Calculations on CsKU2O7 (space group P4/mmm) with DFT-r2SCAN yield an energy above hull of 34 meV/atom, a cohesive energy of 5.96 eV/atom, a density of 6.36 g/cm³ and a formation energy with spin-orbit coupling of -3.064 eV/atom.
With r²SCAN+rVV10, we obtain for HfI2Cl2 (space group P2/c) an energy above hull of 6 meV/atom, a cohesive energy of 4.03 eV/atom, a density of 4.86 g/cm³ and a formation energy with spin-orbit coupling of -1.582 eV/atom.
Calculations on C13H13FN2O3 (space group P-1) with r²SCAN+rVV10 yield an energy above hull of 275 meV/atom, a cohesive energy of 4.93 eV/atom and a density of 1.45 g/cm³.
With r²SCAN+U, we obtain for MnCrGeF6 (space group Cc) an energy above hull of 163 meV/atom and a density of 3.48 g/cm³.
With r²SCAN+rVV10, we obtain for C9H13NO6 (space group P2_1) an energy above hull of 215 meV/atom, a cohesive energy of 4.67 eV/atom and a density of 1.54 g/cm³.
Calculations on SmYb4O(BO3)3 (space group Cm) with DFT-r2SCAN (remark: 4f levels left out) yield an energy above hull of 49 meV/atom, a density of 7.50 g/cm³ and a formation energy with spin-orbit coupling of -3.119 eV/atom.
With r²SCAN+rVV10, we obtain for Tl3NdTm2Se6 (space group C2/m) (remark: 4f levels left out) an energy above hull of 4 meV/atom, a density of 7.60 g/cm³ and a formation energy with spin-orbit coupling of -1.555 eV/atom.
Calculations on CuIn5S8 (space group P-42m) with DFT-r2SCAN yield an energy above hull of 38 meV/atom, a cohesive energy of 3.52 eV/atom and a density of 4.26 g/cm³. When Cu0.5In2.5S4 (alloy, spinel, Fd-3m) is measured, the density is 4.85 g/cm³ (X-ray density).
Calculations on Bi2In4S9 (space group P21/m) with r²SCAN+rVV10 yield an energy above hull of 4 meV/atom, a cohesive energy of 3.56 eV/atom, a density of 5.50 g/cm³ and a formation energy with spin-orbit coupling of -0.628 eV/atom.
Calculations on RbPbVO4 (space group P21/m) with DFT-r2SCAN yield an energy above hull of 11 meV/atom, a cohesive energy of 5.00 eV/atom, a density of 4.94 g/cm³ and a formation energy with spin-orbit coupling of -2.154 eV/atom.
Calculations on K2UPu2S6 (space group C2/m) with r²SCAN+rVV10 yield an energy above hull of 33 meV/atom, a cohesive energy of 4.97 eV/atom and a density of 5.20 g/cm³.
With r²SCAN+rVV10, we obtain for C7H5NdO7S (space group P-1) (remark: 4f levels left out) an energy above hull of 161 meV/atom and a density of 2.80 g/cm³.
With r²SCAN+rVV10, we obtain for NbBr5 (space group P-1) an energy above hull of 0.0 meV/atom, a cohesive energy of 3.37 eV/atom and a density of 4.45 g/cm³. Measurements on NbBr5 (phase not stated) find a density of 4.36 g/cm³.
With r²SCAN+U, we obtain for Na4LiVCl8 (space group Cmmm) an energy above hull of 3 meV/atom and a density of 2.15 g/cm³.
With r²SCAN+U, we obtain for LaCrUO6 (space group P-31c) an energy above hull of 29 meV/atom and a density of 6.72 g/cm³.
Calculations on Ba2CdThTe5 (space group Cmc2_1) with r²SCAN+rVV10 yield an energy above hull of 0.0 meV/atom, a cohesive energy of 4.29 eV/atom, a density of 6.30 g/cm³ and a formation energy with spin-orbit coupling of -1.547 eV/atom.